Simulation summary

trigonal MgHg$_5$Se$_4$Te$_2$ (P3m1), -1% isotropic strain within the (0001) plane / DFT (PBEsol) / cell volume per atom 30.0 Å3/atom
monoclinic Rh$_6$Pt (C2/m) / DFT (r2SCAN) / wavelength at the reflectance minimum 400 nm / dip reflectance 75 %
orthorhombic BaMg$_{10}$Ag$_2$ (Fmmm) / DFT (r2SCAN) / cell volume per atom 23.8 Å3/atom
monoclinic InGa$_2$AlSb$_2$As$_2$ (Cm) / SevenNet-0 (machine-learned potential) / lowest zone-centre optic mode frequency (negative when imaginary) 53.38 cm-1